Computed values

At the r2SCAN meta-GGA level, La2Ni4ZnP3 (lanthanum nickel zinc phosphide) (P-4m2) shows a G-modulus of 63.7 GPa, an elastic modulus of 165 GPa, a Poisson coefficient of 0.30, a volumetric mass density of 7.16 g/cm^3, a bulk modulus −V(∂P/∂V) of 135 GPa and a universal anisotropy index A^U of 0.42.
At the r2SCAN meta-GGA level, MnPt2Cu intermetallic (P4/mmm) shows a stiffness coefficient c11 of 314 GPa, a stiffness coefficient c12 of 104 GPa, a stiffness coefficient c13 of 172 GPa, a stiffness coefficient c33 of 223 GPa, a stiffness coefficient c44 of 98.1 GPa and a stiffness coefficient c66 of 64.0 GPa.
At the SCAN level, Sc2Al intermetallic (P63/mmc) shows an average volume per atom of 21.2 Å^3/atom.
According to r2SCAN meta-GGA, YTiP (yttrium titanium phosphide) (P4/nmm) has a volume-specific absorption cross-section σ_abs/V of a small sphere in H₂O (400–700 nm) of 17 μm²/μm³ and a volume-specific absorption cross-section σ_abs/V of a small sphere in H₂O (700–1350 nm) of 7.0 μm²/μm³.
At the r2SCAN meta-GGA level, the XPS Al 2p signal of Mo3Al8 intermetallic (C2/m) (reference: aluminium, in space group 225) shows a XPS binding energy referenced to E_F of 72.41 eV, a core-level shift of -0.29 eV, a ΔBE (initial-state contribution) of -0.87 eV and a screening contribution to ΔE_B of 0.58 eV.
At the r2SCAN meta-GGA level, TiMnRh2 intermetallic (Fm-3m) shows a site-projected magnetic moment of Mn of 3.99 Bohr magnetons and a site-projected magnetic moment of Rh of 0.46 Bohr magnetons.
According to r2SCAN meta-GGA, Mn2Pd4InSn intermetallic (R-3m) has a site-projected magnetic moment of Mn of 4.21 Bohr magnetons and a site-projected magnetic moment of Sn of -0.04 Bohr magnetons.
At the r2SCAN meta-GGA level, Y2RuAg intermetallic (P4/mmm) shows a B_0 of 86 GPa.
According to r2SCAN meta-GGA, LuPb intermetallic (I41/amd) (using the UPb cell parameters) has a near-Fermi-level density of states (DOS, window half-width ≈ 0.2 eV) of 0.336 states/eV per atom and an average Fermi velocity of 5.556 10⁵ m/s.
At the HSE06 with spin–orbit coupling level, mobile holes (h⁺) in CaTiS3 (calcium titanium sulfide) (Pnma) shows a Seebeck coefficient at 600 K and a carrier concentration of 1e+18 cm⁻³ of 516 μV K⁻¹, a Seebeck coefficient at 600 K and a carrier concentration of 1e+19 cm⁻³ of 324 μV K⁻¹, a Seebeck coefficient at 600 K and a carrier concentration of 1e+20 cm⁻³ of 169 μV K⁻¹ and a Seebeck coefficient at 600 K and a carrier concentration of 1e+21 cm⁻³ of 83 μV K⁻¹.
According to DFT (PBEsol), a strontium substitutional on calcium (Sr_Ca) in CaTi2O4 (calcium titanium oxide) (Cmcm) (1 of 6 replaced) has a near-Fermi-level density of states (DOS, window half-width ≈ 0.4 eV) of 0.412 states/eV per atom.
According to rVV10, Cl3F (Cmc21) (8 GPa) has an average volume per atom of 17.6 Å^3/atom.
At the HSE06 hybrid DFT level, HfTa2V3N6 (P-6m2) shows a formation enthalpy of -1.18 eV atom⁻¹.
At the MACE-MPA-0 (machine-learned potential) level, NaAg2YCl6 (sodium silver yttrium chloride) (R3) shows a B_0 of 27 GPa.
At the r2SCAN+U level, LaNp2O6 (P-1) shows a total spin magnetization with SOC of 4.78 μB per formula unit.
According to r2SCAN meta-GGA, a (1 0 0)-oriented surface of La3AgZn2 intermetallic (P4/mmm) (terminated by 3 La over AgZn2 and, on the other side, terminated by AgZn2 over 3 La) has a mean surface energy γ of 1.09 J/m2 and a tensile surface stress averaged over both faces and all in-plane directions of 0.5 N/m.